Simulation summary

## Ga6In2As5N3 (Pm, no. 6)
PET-MAD-S 1.6 (machine-learned potential) results
unit cell volume: 303.0 Å³
number of atoms in the cell: 16

## BiMg2O6As (Cmcm, no. 63)
DFT (r2SCAN) results
unit cell volume: 521.6 Å³
number of formula units Z: 4
volume per atom: 13.04 Å³

## InCu2Ca (Fm-3m, no. 225)
DFT-PBEsol results
unit cell volume: 284.9 Å³
number of formula units Z: 4

## BaSrLaNbO6 (Cm)
HISS results
unit cell volume (Z = 2): 308.9 Å³